r2SCAN meta-GGA predicts that trivanadium tetrasulfide (C2/m, no. 12) (at 600 K) has a frequency below which phonons contribute 50% of κ_L of 85 cm⁻¹ and a frequency below which phonons contribute 90% of κ_L of 178 cm⁻¹.
r2SCAN+rVV10 predicts that Cu2InGaTe4 (I-42m) (at 600 K) has a frequency below which phonons contribute 50% of κ_L of 31 cm⁻¹ and a frequency below which phonons contribute 90% of κ_L of 75 cm⁻¹.
r2SCAN meta-GGA predicts that BiGa3(BO3)4 (R32) (at 600 K) has a frequency below which phonons contribute 50% of κ_L of 75 cm⁻¹ and a frequency below which phonons contribute 90% of κ_L of 257 cm⁻¹.
r2SCAN meta-GGA gives BiScO4 (P2/c) (at 300 K) a frequency below which phonons contribute 50% of κ_L of 60 cm⁻¹ and a frequency below which phonons contribute 90% of κ_L of 206 cm⁻¹.
r2SCAN+U gives AuCrF6 (R-3, no. 148) (at 600 K) a frequency below which phonons contribute 50% of κ_L of 47 cm⁻¹ and a frequency below which phonons contribute 90% of κ_L of 91 cm⁻¹.
r2SCAN+rVV10 predicts that CsDyS2 (P63/mmc, no. 194) (at 300 K) has a frequency below which phonons contribute 50% of κ_L of 52 cm⁻¹ and a frequency below which phonons contribute 90% of κ_L of 107 cm⁻¹.
r2SCAN meta-GGA gives Ca2NH (Fd-3m) (at 300 K) a frequency below which phonons contribute 50% of κ_L of 75 cm⁻¹ and a frequency below which phonons contribute 90% of κ_L of 203 cm⁻¹.
r2SCAN+rVV10 predicts that ZnSnSbP (I212121) (at 600 K) has a frequency below which phonons contribute 50% of κ_L of 40 cm⁻¹ and a frequency below which phonons contribute 90% of κ_L of 78 cm⁻¹.
r2SCAN meta-GGA predicts that Lu4Zr3O12 (P1, no. 1) (at 600 K) has a frequency below which phonons contribute 50% of κ_L of 47 cm⁻¹ and a frequency below which phonons contribute 90% of κ_L of 170 cm⁻¹.
r2SCAN meta-GGA predicts that fluorite-type radium difluoride (at 300 K) has a frequency below which phonons contribute 50% of κ_L of 45 cm⁻¹ and a frequency below which phonons contribute 90% of κ_L of 85 cm⁻¹.
r2SCAN meta-GGA gives defect chalcopyrite zinc selenogallate (at 600 K) a frequency below which phonons contribute 50% of κ_L of 40 cm⁻¹ and a frequency below which phonons contribute 90% of κ_L of 74 cm⁻¹.
r2SCAN+rVV10 predicts that La3MnAlSe7 (P63) (at 600 K) has a frequency below which phonons contribute 50% of κ_L of 29 cm⁻¹ and a frequency below which phonons contribute 90% of κ_L of 79 cm⁻¹.
r2SCAN meta-GGA predicts that TiRuRhGa (F-43m, no. 216) (at 600 K) has a frequency below which phonons contribute 50% of κ_L of 128 cm⁻¹ and a frequency below which phonons contribute 90% of κ_L of 207 cm⁻¹.
r2SCAN meta-GGA predicts that BaSbAsO6 (P312) (at 600 K) has a frequency below which phonons contribute 50% of κ_L of 72 cm⁻¹ and a frequency below which phonons contribute 90% of κ_L of 272 cm⁻¹.
r2SCAN+rVV10 gives Mg2Ga2Se3S2 (P-3m1, no. 164) (at 300 K) a frequency below which phonons contribute 50% of κ_L of 64 cm⁻¹ and a frequency below which phonons contribute 90% of κ_L of 105 cm⁻¹.
r2SCAN+rVV10 gives InPSe3S (P1, no. 1) (at 300 K) a frequency below which phonons contribute 50% of κ_L of 31 cm⁻¹ and a frequency below which phonons contribute 90% of κ_L of 56 cm⁻¹.